When wurtzite CdO is calculated with r2SCAN+SOC, the spin splitting ΔE_VB is 0.00 meV, the linear-in-k valence-band spin-splitting parameter is 0.23 eV Å, the conduction-electron spin splitting is 0.00 meV and the spin-splitting strength α in the conduction band is 0.18 eV Å.
We ran r2SCAN+SOC on the potassium yttrium tantalum oxide K3YTa2O8 (#164) and found that its spin splitting ΔE_VB is 0.00 meV, its linear-in-k valence-band spin-splitting parameter is 0.00 eV Å, its conduction-electron spin splitting is 0.00 meV and its spin-splitting strength α in the conduction band is 0.00 eV Å.
We ran r2SCAN+SOC on CaZr(AsO4)2 (#119) and found that its spin splitting ΔE_VB is 0.00 meV and its conduction-electron spin splitting is 0.00 meV.
When Cs2Hg(NO3)2 (#12) is calculated with r2SCAN+SOC, the spin splitting ΔE_VB is 0.00 meV, the linear-in-k valence-band spin-splitting parameter is 0.00 eV Å, the conduction-electron spin splitting is 0.00 meV and the spin-splitting strength α in the conduction band is 0.00 eV Å.
When Ga3PSe3 (Pmn21) is calculated with r2SCAN+SOC, the spin splitting ΔE_VB is 0.00 meV and the conduction-electron spin splitting is 0.00 meV.
We ran r2SCAN+SOC on the calcium gold fluoride CaAu2F8 (#97) and found that its spin splitting ΔE_VB is 11 meV, its linear-in-k valence-band spin-splitting parameter is 0.11 eV Å and its conduction-electron spin splitting is 1 meV.
We ran r2SCAN+SOC on Cs2LuP2S7 (#5) and found that its spin splitting ΔE_VB is 7 meV and its conduction-electron spin splitting is 5 meV.
We ran r2SCAN+SOC on KAuI3 (P21/c) and found that its spin splitting ΔE_VB is 0.00 meV, its linear-in-k valence-band spin-splitting parameter is 0.00 eV Å, its conduction-electron spin splitting is 0.00 meV and its spin-splitting strength α in the conduction band is 0.00 eV Å.
We ran r2SCAN+SOC on C24H28F10N2O6 (#2) and found that its spin splitting ΔE_VB is 0.00 meV, its linear-in-k valence-band spin-splitting parameter is 0.00 eV Å, its conduction-electron spin splitting is 0.00 meV and its spin-splitting strength α in the conduction band is 0.00 eV Å.
When the rubidium palladium bromide Rb2PdBr4 (#123) is calculated with r2SCAN+SOC, the spin splitting ΔE_VB is 0.00 meV, the linear-in-k valence-band spin-splitting parameter is 0.00 eV Å, the conduction-electron spin splitting is 0.00 meV and the spin-splitting strength α in the conduction band is 0.00 eV Å.
When the cesium lithium yttrium bromide Cs2LiYBr6 (#225) is calculated with r2SCAN+SOC, the spin splitting ΔE_VB is 0.00 meV, the linear-in-k valence-band spin-splitting parameter is 0.00 eV Å, the Δ_SO (conduction band) is 0.060 eV, the conduction-electron spin splitting is 0.00 meV and the spin-splitting strength α in the conduction band is 0.00 eV Å.
When K2Pt(OH)6 (#147) is calculated with r2SCAN+SOC, the spin splitting ΔE_VB is 0.00 meV, the linear-in-k valence-band spin-splitting parameter is 0.00 eV Å, the conduction-electron spin splitting is 0.00 meV and the spin-splitting strength α in the conduction band is 0.00 eV Å.
When C18H16N2O (#2) is calculated with r2SCAN+SOC, the spin splitting ΔE_VB is 0.00 meV, the linear-in-k valence-band spin-splitting parameter is 0.00 eV Å, the conduction-electron spin splitting is 0.00 meV and the spin-splitting strength α in the conduction band is 0.00 eV Å.
We ran r2SCAN+SOC on the lithium copper oxide LiCuO2 (#12) and found that its spin splitting ΔE_VB is 0.00 meV, its linear-in-k valence-band spin-splitting parameter is 0.00 eV Å, its conduction-electron spin splitting is 0.00 meV and its spin-splitting strength α in the conduction band is 0.00 eV Å.
We ran r2SCAN+SOC on C14H10CdN2O5 (P2/c) and found that its spin splitting ΔE_VB is 0.00 meV, its linear-in-k valence-band spin-splitting parameter is 0.00 eV Å, its conduction-electron spin splitting is 0.00 meV and its spin-splitting strength α in the conduction band is 0.00 eV Å.
When the silver palladium platinum sulfide Ag2PdPt3S8 (#10) is calculated with r2SCAN+SOC, the spin splitting ΔE_VB is 0.00 meV, the linear-in-k valence-band spin-splitting parameter is 0.00 eV Å, the conduction-electron spin splitting is 0.00 meV and the spin-splitting strength α in the conduction band is 0.00 eV Å.
When the cesium potassium copper arsenide Cs3KCu2As2 (#6) is calculated with r2SCAN+SOC, the spin splitting ΔE_VB is 5 meV, the linear-in-k valence-band spin-splitting parameter is 0.08 eV Å and the conduction-electron spin splitting is 0.00 meV.
When Cu2InAlSe2S2 (#1) is calculated with r2SCAN+SOC, the spin splitting ΔE_VB is 6 meV, the linear-in-k valence-band spin-splitting parameter is 0.14 eV Å, the conduction-electron spin splitting is 0.00 meV and the spin-splitting strength α in the conduction band is 0.18 eV Å.
When C17H13N3O2S (P-1) is calculated with r2SCAN+SOC, the spin splitting ΔE_VB is 0.00 meV, the linear-in-k valence-band spin-splitting parameter is 0.00 eV Å, the conduction-electron spin splitting is 0.00 meV and the spin-splitting strength α in the conduction band is 0.00 eV Å.
When the thallium aluminum telluride TlAlTe2 (#140) is calculated with r2SCAN+SOC, the spin splitting ΔE_VB is 0.00 meV, the linear-in-k valence-band spin-splitting parameter is 0.00 eV Å, the conduction-electron spin splitting is 0.00 meV and the spin-splitting strength α in the conduction band is 0.00 eV Å.
When NaH3F4 (#167) is calculated with r2SCAN+SOC, the spin splitting ΔE_VB is 0.00 meV, the linear-in-k valence-band spin-splitting parameter is 0.00 eV Å, the conduction-electron spin splitting is 0.00 meV and the spin-splitting strength α in the conduction band is 0.00 eV Å.
When YSiBO5 (P3121) is calculated with r2SCAN+SOC, the spin splitting ΔE_VB is 0.00 meV and the conduction-electron spin splitting is 0.00 meV.
We ran r2SCAN+SOC on the yttrium scandium tungsten oxide YScWO6 (#163) and found that its spin splitting ΔE_VB is 0.00 meV, its linear-in-k valence-band spin-splitting parameter is 0.00 eV Å, its conduction-electron spin splitting is 0.00 meV and its spin-splitting strength α in the conduction band is 0.00 eV Å.
We ran r2SCAN+SOC on the thallium calcium oxide Tl2Ca2O5 (#36) and found that its spin splitting ΔE_VB is 2 meV and its conduction-electron spin splitting is 0.00 meV.